When Na4Pt3 (P4/mmm) is calculated with DFT (PBEsol), the unit cell volume (7 atoms) is 138.4 Å³ and the volume per atom is 19.77 Å³.
When CsBaTmCl6 (P-31c) is calculated with r2SCAN+rVV10, the unit cell volume is 664.2 Å³ and the number of atoms in the cell is 18.
When TiTa2Mo (F-43m) is calculated with rMS-RPBEl, the unit cell volume (16 atoms) is 269.7 Å³.
We ran r2SCAN+rVV10 on SbAlSe3 (R3m) and found that its unit cell volume (hexagonal axes) is 361.6 Å³ and its number of atoms in the cell is 15.
When TiPt8 (I4/mmm) is calculated with EAM (force field), the unit cell volume is 274.2 Å³ and the number of formula units Z is 2.
When WTiO4 (Cmmm) is calculated with DFT (PBE), the unit cell volume is 133.1 Å³, the number of atoms in the cell is 12 and the volume per atom is 11.09 Å³.
We ran DFT (PBEsol) on Mn5FeC2 (Pmn2_1) and found that its unit cell volume (16 atoms) is 140.6 Å³.
When ZrTaVSi6 (P2) is calculated with DFT (r2SCAN), the unit cell volume (Z = 1) is 130.6 Å³ and the volume per atom is 14.51 Å³.
We ran DFT (r2SCAN) on V6Mo5Ir (Immm) and found that its unit cell volume (24 atoms) is 339.6 Å³.
We ran r2SCAN+U on CaCu2O3 (Pmmn) and found that its unit cell volume (12 atoms) is 145.0 Å³.
We ran PET-OMat-S (machine-learned potential) on Mo4GaSe8 (F-43m) and found that its unit cell volume (Z = 4) is 1085 Å³ and its volume per atom is 20.87 Å³.
We ran SevenNet-0 (machine-learned potential) on PbCdSeTe (R3m) and found that its unit cell volume (hexagonal axes) is 349.0 Å³ and its number of formula units Z is 3.